compound; symmetry; system; functional; remark; result
fresnoite (Ba2TiSi2O8); -; titanium-site aluminum (AlTi), growth conditions giving the lowest defect formation energy; r²SCAN with HSE06 band edges; further charges may be stable; "defect formation energy at the valence band maximum (q = +2) -0.76 eV; defect formation energy at the valence band maximum (q = +1) 0.46 eV; defect formation energy at the valence band maximum (q = 0) 1.65 eV; defect formation energy at the valence band maximum (q = -1) 3.99 eV"
cubic Mg6ZrO8 (magnesium zirconium oxide); #225; vacancy on the magnesium sublattice (VMg), growth conditions giving the lowest defect formation energy; r²SCAN with HSE06 band edges; The perfect crystal gains by a distortion that a defect or a carrier set off in another calculation, so it is probably unstable at 0 K, and these numbers are for the undistorted form; "defect formation energy at the valence band maximum (q = -1) 4.52 eV; defect formation energy at the valence band maximum (q = -2) 6.14 eV"